formula	symmetry	system	functional	remark	result
tetragonal MoCr₂MnAl₂	P4mm, #99	(100)-oriented surface, a half-occupied layer of CrMnAl termination above MoCrAl	r²SCAN	-	moment within spheres of topmost atoms (Cr) 3.47 μB; moment within spheres of topmost atoms (Mn) 3.85 μB
tetragonal BaNd₂CoS₅	I4/mcm, #140	(101)-oriented surface, a half-occupied layer of S termination above Nd	r²SCAN	4f moments left out	moment within spheres of topmost atoms (Co) 2.24 μB
rhombohedral TaCo₃	R-3m, #166	(10-11)-oriented surface, a half-occupied layer of Co termination above 2 Co and Co	r²SCAN	-	moment within spheres of topmost atoms (Co) 1.83 μB
orthorhombic CeOs₂B₂	Fddd, #70	(111)-oriented surface, Ce termination above B	r²SCAN	-	moment within spheres of topmost atoms (Ce) 0.93 μB